DFT results

* AgNiBr<sub>4</sub> (P2/m): r2SCAN+U+rVV10 unit cell volume (6 atoms) 151.3 Å³
* alpha-MgCl2 (R-3m): MACE-MPA-0+D3(BJ) (machine-learned potential) volume of the unit cell (hexagonal axes, Z = 3) 197.0 Å³
* ScBeSi (P4/nmm): r2SCAN cell volume V (6 atoms) 88.38 Å³, volume per atom 14.73 Å³
* LaThCo<sub>4</sub> (F-43m): PBEsol cell volume V (Z = 4) 360.7 Å³, volume per atom 15.03 Å³
* SmAg2Ge2 (I4/mmm): r2SCAN conventional cell volume 206.1 Å³, number of atoms in the cell 10, volume per atom 20.61 Å³
* Ca2HfZrSbP3 (Pm): rev-vdW-DF2 cell volume (8 atoms) 180.7 Å³
* Mn<sub>2</sub>CoPb<sub>3</sub> (Cmmm): r2SCAN (remark: doubtful) unit cell volume (Z = 2) 263.0 Å³
* KScHf2O6 (Pmm2): MACE-MPA-0 (machine-learned potential) cell volume V 144.6 Å³, number of formula units Z 1
* Ti<sub>3</sub>W<sub>4</sub> (Fmmm): EAM (force field) conventional cell volume 464.6 Å³, number of atoms in the cell 28
* BiInF<sub>6</sub> (R-3): r2SCAN+rVV10 conventional cell volume (hexagonal axes) 374.9 Å³, number of formula units Z 3
* Ce3Te4 (I-43d): r2SCAN cell volume V 908.3 Å³, number of formula units Z 4
* germanium (Ge) (P2<sub>1</sub>/m): Tersoff (force field) unit cell volume 237.0 Å³, number of atoms in the cell 10
* ZrAuAl (F-43m): HSE06 unit cell volume 247.6 Å³, number of formula units Z 4
* CaAu<sub>4</sub>Bi<sub>2</sub> (R-3m): SOGGA cell volume V (hexagonal axes) 486.4 Å³, number of formula units Z 3
* SrReSi (P4/nmm): HSE06 unit cell volume 143.2 Å³, number of formula units Z 2, volume per atom 23.87 Å³
* Sr<sub>3</sub>GeO (Imma): PBEsol cell volume V (20 atoms) 500.3 Å³